Computed values

Compound; Symmetry; Functional; Result
Rb2UCl6; P21/c; r²SCAN+U; "U–Cl nearest-neighbor distance 2.62 Å; Rb–Cl nearest-neighbor distance 3.34 Å"
RbS2; I-42d; r²SCAN+rVV10; "S–S nearest-neighbor distance 2.07 Å; Rb–S nearest-neighbor distance 3.20 Å"
CoSb₂O₆; P321; r²SCAN+U; "Sb–O nearest-neighbor distance 1.98 Å; Co–O nearest-neighbor distance 2.04 Å"
Zr₂V₄Co₃C₃; C2/c; DFT (r2SCAN); "V–C nearest-neighbor distance 2.00 Å; Zr–C nearest-neighbor distance 2.31 Å; V–Co nearest-neighbor distance 2.53 Å"
Fe₅Al; P4/mmm; DFT (r2SCAN); "Fe–Fe nearest-neighbor distance 2.46 Å; Fe–Al nearest-neighbor distance 2.53 Å"
Ba5GeSi2; I4/mcm; DFT (r2SCAN); "Si–Si nearest-neighbor distance 2.44 Å; Ba–Si nearest-neighbor distance 3.44 Å; Ba–Ge nearest-neighbor distance 3.61 Å"
Ba2Ca3Sb4; P21/c; r²SCAN+rVV10; "Sb–Sb nearest-neighbor distance 2.96 Å; Ca–Sb nearest-neighbor distance 3.03 Å; Ba–Sb nearest-neighbor distance 3.36 Å"
Cs6CdBr8; Fm-3m; r²SCAN+rVV10; "Cd–Br nearest-neighbor distance 2.83 Å; Cs–Br nearest-neighbor distance 3.54 Å"